SCAN run on CsCl-type RhMg finished: cell volume = 29.27 Å³, number of formula units Z = 1
r²SCAN run on RaCu2S2 (I4/mmm) finished: unit cell volume (10 atoms) = 199.6 Å³
r²SCAN run on NbSiC2 (P3m1) finished: unit cell volume = 147.6 Å³, number of formula units Z = 3
GGA-PBE run on Sn5As3 (R3m) finished: volume of the unit cell (hexagonal axes) = 626.8 Å³, number of formula units Z = 3
GGA-PBE run on Ca2LaPbN (P4/mmm) finished: volume of the unit cell = 125.5 Å³, number of atoms in the cell = 5
optPBE-vdW run on WZrSi2 (P21/m) finished: unit cell volume = 129.6 Å³, number of formula units Z = 2, volume per atom = 16.20 Å³
r²SCAN run on Sr2AgIn5 (Cmcm) finished: unit cell volume = 908.2 Å³, number of atoms in the cell = 32, volume per atom = 28.38 Å³
r2SCAN+U run on ZnAu2O4 (I41/amd) finished: cell volume V = 396.5 Å³, number of formula units Z = 4
r²SCAN run on LaAl(CN2)3 (R3c) finished: cell volume (hexagonal axes) = 936.5 Å³, number of atoms in the cell = 66
SevenNet-0 (machine-learned potential) run on Ni8Zn5HgGe2 (Cmmm) finished: unit cell volume = 406.0 Å³, number of atoms in the cell = 32
rigid-ion Morse (force field) run on Ca2MgO3 (P-3m1) finished: unit cell volume = 73.41 Å³, number of atoms in the cell = 6
r2SCAN+rVV10 run on RbHoSiSe4 (P21/m) finished: unit cell volume (Z = 2) = 393.4 Å³
r2SCAN+rVV10 run on PbO (Cmcm) finished: unit cell volume (8 atoms) = 181.9 Å³
r2SCAN+rVV10 run on Sc3As2S (C2/m) finished: volume of the unit cell (Z = 4) = 465.8 Å³
PET-OMAD-S (machine-learned potential) run on sphalerite-type CdSe finished: cell volume V = 225.2 Å³, number of atoms in the cell = 8
r²SCAN run on RbBF4 (P42/nmc) finished: volume of the unit cell (12 atoms) = 188.8 Å³